When CuHfNaSe3(100) surface (Pnma) is calculated with DFT (r2SCAN), the surface ionization potential is 3.5 eV. When ordered Ge0.25Si0.75(101) surface (P-4m2) (outermost layer a half-occupied layer of Si, subsurface GeSi, from the bulk band edges) is calculated with DFT (r2SCAN), the surface ionization potential is 5.2 eV. When the (10-1) surface of Pb2CoWO6 (C2/m) (ending in 2 O over O, from the bulk band edges) is calculated with hybrid DFT (HSE06), the surface ionization potential is 6.3 eV. When the (11-20) surface of MgIn2TiO6 (R3) (ending in O over O and O, from the bulk band edges) is calculated with hybrid DFT (HSE06), the surface ionization potential is 7.8 eV. We ran r²SCAN+rVV10 on the (0001) surface of 2H-MoSe2 (P63/mmc) (ending in Se over Mo, from the bulk band edges) and found that its surface ionization potential is 5.2 eV. We ran DFT (PBEsol) on BiOS(100) surface (I4/mmm) (7.8 Å thick) and found that its surface ionization potential is 4.6 eV. We ran hybrid DFT (HSE06) on the (110) surface of Ca2SiF8 (C2/m) (ending in F over F and Si, from the bulk band edges) and found that its surface ionization potential is 11.5 eV. When CuLi2Se4Ta(100) surface (P-42m) is calculated with DFT (r2SCAN), the surface ionization potential is 4.4 eV. When La3O6Y(14-50) surface (R-3) (outermost layer O, subsurface LaO, from the bulk band edges) is calculated with DFT (r2SCAN), the surface ionization potential is 4.6 eV. We ran DFT (r2SCAN) on columbite calcium metaniobate(010) surface (outermost layer 2 O, subsurface 2 O and 2 O, from the bulk band edges) and found that its surface ionization potential is 7.9 eV. When chalcopyrite AIS(110) surface (I-42d) is calculated with r²SCAN+rVV10, the surface ionization potential is 6.1 eV. When the (101) surface of FePdTeO6 (P42nm) (ending in O over FeO, from the bulk band edges) is calculated with DFT (r2SCAN), the surface ionization potential is 6.5 eV. When Cr2O8SnTe(100) surface (Cmmm) (outermost layer 2 O, subsurface Cr2SnTeO4, from the bulk band edges) is calculated with r²SCAN+U, the surface ionization potential is 6.3 eV. We ran r²SCAN+rVV10 on silver tetrachloroaurate(100) surface (C2/c) (outermost layer Cl, subsurface Cl and AgAu, from the bulk band edges) and found that its surface ionization potential is 6.9 eV. When CdRbSe2Tl(010) surface (C2/m) (8.8 Å thick) is calculated with DFT (PBEsol), the surface ionization potential is 4.1 eV. When CdIn2S8Zr2(110) surface (Imm2) is calculated with r²SCAN+rVV10, the surface ionization potential is 6.6 eV.